DFT results

compound	space group	case	theory	remark	result
Cs3LiTi7O16	P1, No. 1	vanadium at the Li position, in the growth limit that most favours this defect	r2SCAN with HSE06 band edges	further charges may be stable	formation energy in the +4 charge state with the Fermi level at the valence band maximum -12.65 eV; formation energy in the +3 charge state with the Fermi level at the valence band maximum -10.53 eV; formation energy in the +2 charge state with the Fermi level at the valence band maximum -7.95 eV; formation energy in the +1 charge state with the Fermi level at the valence band maximum -4.27 eV
zinc telluride (ZnTe)	-	Ti at the Zn position, in the growth limit that most favours this defect	r2SCAN+rVV10 with HSE06 band edges	-	formation energy in the +2 charge state with the Fermi level at the valence band maximum 0.18 eV; formation energy in the +1 charge state with the Fermi level at the valence band maximum 0.33 eV; formation energy in the 0 charge state with the Fermi level at the valence band maximum 1.10 eV; formation energy in the -1 charge state with the Fermi level at the valence band maximum 3.59 eV
Cs2Ni3S4	P63/mmc, No. 194	Ba at the Cs position, in the growth limit that most favours this defect	r2SCAN+rVV10 with HSE06 band edges	further charges may be stable	formation energy in the +1 charge state with the Fermi level at the valence band maximum -0.07 eV
Ca3MgO4	Cmmm, No. 65	interstitial H, in the growth limit that most favours this defect	r2SCAN with HSE06 band edges	-	formation energy in the +1 charge state with the Fermi level at the valence band maximum -1.47 eV; formation energy in the -1 charge state with the Fermi level at the valence band maximum 5.99 eV
Ag3PSe4	Pmn21	interstitial Li, in the growth that favours it most	r2SCAN with HSE06 band edges	further charges may be stable	formation energy in the +1 charge state with the Fermi level at the valence band maximum 0.13 eV
ordered Hg0.5Cd0.25Zn0.25S	I-42m, No. 121	Cd-on-Hg antisite, in the growth limit that most favours this defect	r2SCAN with HSE06 band edges	-	formation energy in the +2 charge state with the Fermi level at the valence band maximum 0.40 eV; formation energy in the 0 charge state with the Fermi level at the valence band maximum -0.06 eV
TbHo3S6	P21/m, No. 11	interstitial H, in the growth limit that most favours this defect	r2SCAN with HSE06 band edges	-	formation energy in the +1 charge state with the Fermi level at the valence band maximum 0.20 eV; formation energy in the -1 charge state with the Fermi level at the valence band maximum 3.27 eV
Sr2CaMoO6	P21/c	Mo on Ca's site, in the growth that favours it most	r2SCAN with HSE06 band edges	further charges may be stable	formation energy in the +4 charge state with the Fermi level at the valence band maximum -13.11 eV; formation energy in the +3 charge state with the Fermi level at the valence band maximum -10.24 eV
Y2ScN3	Immm, No. 71	Y-site vacancy, in the growth limit that most favours this defect	r2SCAN with HSE06 band edges	By its imaginary polar vibration the perfect crystal would distort at 0 K, and these numbers are for the undistorted form	formation energy in the +3 charge state with the Fermi level at the valence band maximum 4.52 eV; formation energy in the -2 charge state with the Fermi level at the valence band maximum 7.51 eV; formation energy in the -3 charge state with the Fermi level at the valence band maximum 7.64 eV
BeSiP2	I-42d, No. 122	Si-on-P antisite, in the growth limit that most favours this defect	r2SCAN with HSE06 band edges	-	formation energy in the +1 charge state with the Fermi level at the valence band maximum 1.67 eV; formation energy in the 0 charge state with the Fermi level at the valence band maximum 1.49 eV; formation energy in the -1 charge state with the Fermi level at the valence band maximum 2.35 eV
Ag2TeS3	Cc	P on S's site, site 4a at 0.28 0.13 0.64, in the growth that favours it most	r2SCAN with HSE06 band edges	-	formation energy in the +2 charge state with the Fermi level at the valence band maximum 1.68 eV; formation energy in the +1 charge state with the Fermi level at the valence band maximum 1.96 eV; formation energy in the 0 charge state with the Fermi level at the valence band maximum 2.85 eV; formation energy in the -1 charge state with the Fermi level at the valence band maximum 3.52 eV
WZ aluminum arsenide	-	As-site vacancy, in the growth limit that most favours this defect	r2SCAN with HSE06 band edges	further charges may be stable	formation energy in the -3 charge state with the Fermi level at the valence band maximum 8.64 eV
monoclinic indium monoselenide	-	Cl at the Se position, in the growth limit that most favours this defect	r2SCAN+rVV10 with HSE06 band edges	-	formation energy in the +1 charge state with the Fermi level at the valence band maximum -0.49 eV; formation energy in the 0 charge state with the Fermi level at the valence band maximum 1.07 eV
CuPt2S4	P2/m, No. 10	interstitial H, in the growth limit that most favours this defect	r2SCAN with HSE06 band edges	-	formation energy in the +1 charge state with the Fermi level at the valence band maximum 0.51 eV; formation energy in the 0 charge state with the Fermi level at the valence band maximum 1.40 eV; formation energy in the -1 charge state with the Fermi level at the valence band maximum 2.46 eV
BaGe4O9	P321	As on Ge's site, site 2d at 1/3 2/3 0.1, in the growth that favours it most	r2SCAN with HSE06 band edges	-	formation energy in the +1 charge state with the Fermi level at the valence band maximum -2.87 eV; formation energy in the -1 charge state with the Fermi level at the valence band maximum 6.44 eV
ZrS3	Cmcm	Zr vacancy, in the growth that favours it most	r2SCAN+rVV10 with HSE06 band edges	-	formation energy in the -1 charge state with the Fermi level at the valence band maximum 3.81 eV; formation energy in the -2 charge state with the Fermi level at the valence band maximum 5.16 eV
AgBi2Se3Cl	P21/m, No. 11	Se-on-Cl antisite, in the growth limit that most favours this defect	r2SCAN+rVV10 with HSE06 band edges	-	formation energy in the 0 charge state with the Fermi level at the valence band maximum 0.79 eV; formation energy in the -1 charge state with the Fermi level at the valence band maximum 0.79 eV
kesterite Ag2ZnGeS4	I-4, No. 82	Zn-on-Ag antisite, under growth conditions most conducive to the defect, on the 2a site at (0, 0, 0)	r2SCAN with HSE06 band edges	further charges may be stable	formation energy in the +1 charge state with the Fermi level at the valence band maximum -0.69 eV; formation energy in the -1 charge state with the Fermi level at the valence band maximum 3.49 eV; formation energy in the -2 charge state with the Fermi level at the valence band maximum 6.03 eV; formation energy in the -3 charge state with the Fermi level at the valence band maximum 8.38 eV
Al2(CN2)3	R-3c, No. 167	Si at the Al position, at the chemical potentials of the host's decomposition phases	r2SCAN with HSE06 band edges	-	formation energy in the +1 charge state with the Fermi level at the valence band maximum -0.34 eV
Ti2SnO6	P-31m	Cl on O's site, in the growth that favours it most	r2SCAN with HSE06 band edges	further charges may be stable	formation energy in the 0 charge state with the Fermi level at the valence band maximum 2.86 eV
Mg3SeS2	Immm, No. 71	Mg self-interstitial, in the growth limit that most favours this defect	r2SCAN with HSE06 band edges	further charges may be stable	formation energy in the +2 charge state with the Fermi level at the valence band maximum -1.54 eV; formation energy in the +1 charge state with the Fermi level at the valence band maximum 1.36 eV
Cd2ZnSe3	Imm2, No. 44	Se-on-Cd antisite, in the growth limit that most favours this defect	r2SCAN+rVV10 with HSE06 band edges	-	formation energy in the +2 charge state with the Fermi level at the valence band maximum 1.08 eV; formation energy in the +1 charge state with the Fermi level at the valence band maximum 1.16 eV; formation energy in the 0 charge state with the Fermi level at the valence band maximum 1.60 eV; formation energy in the -1 charge state with the Fermi level at the valence band maximum 3.31 eV; formation energy in the -2 charge state with the Fermi level at the valence band maximum 4.74 eV
wurtzite cadmium selenide	P63mc, No. 186	Cd self-interstitial, in the growth limit that most favours this defect	r2SCAN+rVV10 with HSE06 band edges	further charges may be stable	formation energy in the +2 charge state with the Fermi level at the valence band maximum -1.01 eV; formation energy in the +1 charge state with the Fermi level at the valence band maximum 0.32 eV; formation energy in the 0 charge state with the Fermi level at the valence band maximum 1.88 eV
BaCaZnP2	Cmc21	Ca on Ba's site, in the growth that favours it most	r2SCAN+rVV10 with HSE06 band edges	-	formation energy in the +2 charge state with the Fermi level at the valence band maximum 0.97 eV; formation energy in the 0 charge state with the Fermi level at the valence band maximum 0.16 eV
ordered W0.5Mo0.5Se2	P-6m2, No. 187	Ni at the W position, in the growth limit that most favours this defect	r2SCAN+rVV10 with HSE06 band edges	further charges may be stable	formation energy in the +2 charge state with the Fermi level at the valence band maximum 2.53 eV; formation energy in the +1 charge state with the Fermi level at the valence band maximum 2.21 eV; formation energy in the 0 charge state with the Fermi level at the valence band maximum 2.41 eV; formation energy in the -1 charge state with the Fermi level at the valence band maximum 3.14 eV
AlGeP	P3m1, No. 156	As at the P position, Wyckoff position 1c at (2/3, 1/3, 0.41), chemical potential limit giving the lowest defect formation energy	r2SCAN with HSE06 band edges	-	formation energy in the 0 charge state with the Fermi level at the valence band maximum 0.15 eV
MgP2	P43212, No. 96	O at the P position, Wyckoff position 8b at (0.2, 0.72, 0.44), most favourable chemical potential limit for the defect	r2SCAN with HSE06 band edges	-	formation energy in the +1 charge state with the Fermi level at the valence band maximum 2.02 eV; formation energy in the 0 charge state with the Fermi level at the valence band maximum 3.07 eV; formation energy in the -1 charge state with the Fermi level at the valence band maximum 4.42 eV
double perovskite La2ZnPtO6	-	O-site vacancy, Wyckoff 4e, fractional coordinates (0.35, 0.21, 0.05), defect formation energy minimized over allowed chemical potentials	r2SCAN with HSE06 band edges	further charges may be stable	formation energy in the +2 charge state with the Fermi level at the valence band maximum -0.08 eV; formation energy in the +1 charge state with the Fermi level at the valence band maximum 0.50 eV; formation energy in the 0 charge state with the Fermi level at the valence band maximum 1.63 eV
tungsten disulfide (WS2)	P-6m2, No. 187	N at the S position, Wyckoff position 2h (1/3, 2/3, 0.08), at the chemical potential limit that most favours the defect	r2SCAN+rVV10 with HSE06 band edges	further charges may be stable	formation energy in the 0 charge state with the Fermi level at the valence band maximum 1.47 eV; formation energy in the -1 charge state with the Fermi level at the valence band maximum 1.75 eV
SrAs	P-62m	As vacancy, site 4h at 1/3 2/3 0.21, in the growth that favours it most	r2SCAN+rVV10 with HSE06 band edges	further charges may be stable	formation energy in the +1 charge state with the Fermi level at the valence band maximum 0.39 eV
Nd2Ti2O5S2	I4/mmm	F on S's site, in the growth that favours it most	r2SCAN with HSE06 band edges	further charges may be stable	formation energy in the +1 charge state with the Fermi level at the valence band maximum -1.51 eV
β-magnesium molybdate	-	Mo self-interstitial, in the growth limit that most favours this defect	r2SCAN with HSE06 band edges	-	formation energy in the 0 charge state with the Fermi level at the valence band maximum 5.09 eV; formation energy in the -1 charge state with the Fermi level at the valence band maximum 10.02 eV; formation energy in the -2 charge state with the Fermi level at the valence band maximum 15.37 eV